formula & symmetry & case & functional & result \\
\hline
SrSnSe₃ & Pnma & at 300 K & r²SCAN+rVV10 & size of cubic forces relative to harmonic forces in per cent for classical thermal motion 20; percent of heat-carrying phonon scattering due to four-phonon processes 7; 100 × κ_C/(κ_P + κ_C) 12 \\
Sc₄TiCd₅ & P4/mmm & - & DFT-r2SCAN & formation energy from the elements -0.27 eV atom⁻¹ \\
Ti₅VCrBi & R3m & - & PBEsol+DMFT at 600 K with a fixed double counting & magnetic-ion character at the poorer band edge in DMFT, set to 0 if gapless or if a wide band determines the gap 0.00 % \\
C₄H₄MnN₈O₂ & P2₁/c & - & r²SCAN+rVV10 shifted to the HSE06 gap & refractive index at 589 nm in a direction 35° from the a axis 1.79; refractive index along the b axis at 589 nm 2.52; refractive index n for 589 nm light polarised at 45° to the c axis 3.93 \\
RhIr₂Ga₈ & C2/m & - & DFT-r2SCAN & partial DOS of Rh 4d states at E_F per eV and Rh atom 0.34; partial DOS of Ir 5d states at E_F per eV and Ir atom 0.26; partial DOS of Ga 4s states at E_F per eV and Ga atom 0.052; partial DOS of Ga 4p states at E_F per eV and Ga atom 0.15 \\
monoclinic CoGe & C2/m & at 300 K & DFT-r2SCAN & size of cubic forces relative to harmonic forces in per cent for classical thermal motion 18; percent of heat-carrying phonon scattering due to four-phonon processes 5; 100 × κ_C/(κ_P + κ_C) 7 \\
PbFCl-type BiOBr & - & - & HSE06+D3 & net spin moment 0.00 μB/atom \\
Ga6SbIO14F2 & P1 & - & optB86b-vdW & atomic volume 10.6 Å³ per atom \\
monolayer WSe2 on WSi2(110) & - & - & r²SCAN+rVV10 & unrelaxed W_sep 0.652 J m-2; out-of-plane spacing between the 2D layer and the electrode 2.92 Å; work function Φ of the contact 4.32 eV; vacuum level with the sheet relative to that without it -0.194 eV \\
Rb₂KOsO₄ & I4/mmm & - & DFT-r2SCAN & mean Bader effective charge Q_B of Rb 0.85 e; mean Bader effective charge Q_B of K 0.85 e; mean Bader effective charge Q_B of Os 1.83 e; mean Bader effective charge Q_B of O -1.10 e \\
Hf(O₂)(SO₄) & Pnma & - & DFT-r2SCAN & atomic volume 13.6 Å³ per atom \\
Cr₃Au₅ & Cmmm & (001)-oriented surface, sites: 1 & RPA, on RPBE's structures & adsorption energy ΔE_ads of H at the random-phase approximation (RPA) level -0.10 eV \\